vdW-DF-cx gives Mn4AuC2As (P-6m2, #187) a volume of the unit cell (Z = 1) of 90.83 Å³.
r2SCAN+rVV10 gives potassium barium platinum arsenide (KBaPtAs) (Pnma, #62) a volume of the unit cell (Z = 4) of 427.2 Å³.
r²SCAN gives titanium niobium silicide (Ti2NbSi) (Cmcm, #63) a volume of the unit cell (16 atoms) of 261.0 Å³.
r2SCAN+rVV10 gives thallium titanium sulfide (Tl4TiS4) (P2_1/c, #14) a volume of the unit cell of 1002 Å³ and a number of atoms in the cell of 36.
r2SCAN+D3(BJ)-ATM gives InGa2As3 (C2) a volume of the unit cell of 582.1 Å³, a number of atoms in the cell of 24 and a volume per atom of 24.25 Å³.
r²SCAN predicts that titanium tantalum aluminum carbide (Ti2TaAlC2) (P6_3/mmc, #194) has a volume of the unit cell (12 atoms) of 155.9 Å³.
GGA-PBEsol predicts that Ga4Sb3P (P-43m) has a volume of the unit cell (8 atoms) of 209.8 Å³.
GGA-PBEsol predicts that potassium yttrium copper oxide (KYCu2O4) (Amm2, #38) has a volume of the unit cell (Z = 2) of 210.8 Å³.
PET-MAD-S 1.6 (machine-learned potential) predicts that γ-titanium monoaluminide has a volume of the unit cell of 32.19 Å³, a number of atoms in the cell of 2 and a volume per atom of 16.10 Å³.
GGA-PBE gives Bi (P4/nmm) a volume of the unit cell (2 atoms) of 70.49 Å³.
r²SCAN predicts that Zn6SSe4Te (P3m1, #156) has a volume of the unit cell of 277.8 Å³ and a number of formula units Z of 1.
r2SCAN+rVV10 predicts that cubic perovskite potassium magnesium trifluoride has a volume of the unit cell (Z = 1) of 62.25 Å³.
GGA-PBEsol gives Pb3SiC (Ima2) a volume of the unit cell of 454.8 Å³ and a number of atoms in the cell of 20.
GGA-PBEsol gives ordered HgS0.8Te0.2 (R3m, #160) a volume of the unit cell (hexagonal axes) of 811.4 Å³ and a number of atoms in the cell of 30.
PET-OMat-S (machine-learned potential) predicts that beryllium mercury manganese selenide (BeHgMnSe3) (Imm2, #44) (remark: not the ground state) has a volume of the unit cell of 288.7 Å³ and a number of formula units Z of 2.
GGA-PBEsol gives BaSrHf3O8 (Cm) a volume of the unit cell of 403.2 Å³ and a number of formula units Z of 2.
PET-OMat-S (machine-learned potential) predicts that barium platinum silicide (BaPtSi) (P2_13, #198) has a volume of the unit cell of 305.4 Å³ and a number of formula units Z of 4.
GGA-PBEsol gives FeCo2 (C2/m) a volume of the unit cell of 128.2 Å³, a number of atoms in the cell of 12 and a volume per atom of 10.68 Å³.
PBE+D3(BJ) gives rhombohedral Bi2Se3 (R-3m) a volume of the unit cell (hexagonal axes, 15 atoms) of 423.4 Å³.
WC predicts that scandium mononitride (ScN) (P-6m2, #187) has a volume of the unit cell (Z = 1) of 23.06 Å³.
r²SCAN predicts that lithium chromium protactinium selenide (Li3Cr2PaSe6) (C2/m, #12) has a volume of the unit cell of 493.2 Å³, a number of formula units Z of 2 and a volume per atom of 20.55 Å³.
r2SCAN+SOC predicts that Ta2AlC MAX phase (P63/mmc) has a volume of the unit cell (Z = 2) of 113.9 Å³.
r²SCAN predicts that Ti2GeC (R-3m, #166) has a volume of the unit cell (hexagonal axes, Z = 3) of 161.2 Å³.
r²SCAN gives scandium tungsten oxide (Sc2WO6) (Pnma, #62) a volume of the unit cell of 427.3 Å³, a number of formula units Z of 4 and a volume per atom of 11.87 Å³.
r2SCAN+rVV10 gives silicon dioxide (SiO2) (P2, #3) a volume of the unit cell of 401.3 Å³, a number of atoms in the cell of 24 and a volume per atom of 16.72 Å³.
PW91 gives CsCl-type ruthenium monoaluminide a volume of the unit cell of 27.19 Å³, a number of formula units Z of 1 and a volume per atom of 13.60 Å³.
SCAN+rVV10 predicts that Se (R-3m) has a volume of the unit cell (hexagonal axes, 6 atoms) of 153.5 Å³.
r²SCAN gives Sn5CdTe3Se3 (P1, #1) a volume of the unit cell of 365.3 Å³ and a number of atoms in the cell of 12.
GFN1-xTB (tight binding) predicts that CSi7 (R3, #146) has a volume of the unit cell (hexagonal axes, 24 atoms) of 416.2 Å³.
MACE-MPA-0 (machine-learned potential) predicts that Ba3CaTa2O9 (P-3m1) has a volume of the unit cell of 227.5 Å³ and a number of formula units Z of 1.
HSE predicts that chalcopyrite-type zinc silicon diphosphide has a volume of the unit cell (16 atoms) of 304.6 Å³.
r²SCAN predicts that Ga5AlN4Sb2 (Pmm2) has a volume of the unit cell of 185.9 Å³ and a number of formula units Z of 1.